Q: What does HSE06 + spin-orbit coupling give for conduction electrons in BaIn2O4 [P21/m]?
A: The Seebeck coefficient at 600 K (doping 1e+18 per cm³) is -444 μV/K, the Seebeck coefficient at 600 K (doping 1e+19 per cm³) is -251 μV/K and the Seebeck coefficient at 600 K (doping 1e+20 per cm³) is -92 μV/K.